DFT results

Bi2Mn2O7 (Fd-3m) was studied in DFT-r2SCAN, where its volume of the conventional unit cell equals 1038 Å³ and its number of atoms in the cell equals 88.
Cs2Mn3Se4 (Ibam) was studied in DFT-r2SCAN, where its conventional cell volume equals 1074 Å³, its number of atoms in the cell equals 36 and its volume per atom equals 29.82 Å³.